| crystal | symmetry | case | functional | net magnetic moment μ [μB/atom] |
|---|---|---|---|---|
| Al3Co4Si | P4/mmm | - | MGGAC | 0.20 |
| FeNi2Pt | I-4m2 | - | r2SCAN meta-GGA | 1.25 |
| InLiPtZr | F-43m | - | r2SCAN+rVV10 | 0.00 |
| Co2Ni3Pt | R-3m | - | MS-PBEl | 1.05 |
| CoNiPt4 | P4/nmm | - | DFT (PBEsol) | 0.68 |
| LaMoO4 | C2/c | (010) slab, slab thickness = 11.4 Å | r2SCAN meta-GGA | 0.17 |
| Pd4PtTi5 | P4/mmm | - | r2SCAN meta-GGA | 0.00 |
| CdS4Zn3 | P-43m | - | r2SCAN meta-GGA | 0.00 |